formula	space group	method	remark	result
Cd3ZnTe3S	No. 25	PET-OMat-S (machine-learned potential)	-	unit cell volume 253.8 Å³; number of formula units Z 1
hafnium tin titanium oxide (HfSnTi2O8)	No. 3	r²SCAN	-	cell volume V 151.8 Å³; number of atoms in the cell 12
ε1-Cu3Ge	No. 59	r²SCAN	-	unit cell volume 99.09 Å³; number of formula units Z 2; volume per atom 12.39 Å³
BaHf(BO3)2	No. 167	PBE0	-	conventional cell volume (hexagonal axes, 60 atoms) 786.0 Å³
Cs8As2Se7	No. 2	r2SCAN+rVV10	-	unit cell volume 703.6 Å³; number of atoms in the cell 17
MgCu3O4	P3m1	BLYP	-	volume of the conventional unit cell (Z = 1) 97.71 Å³
HfOS	P213	GGA-PBE	-	unit cell volume 186.5 Å³; number of formula units Z 4
iron platinum silicide (FePtSi)	No. 194	HSE	doubtful	unit-cell volume (Z = 2) 82.53 Å³; volume per atom 13.75 Å³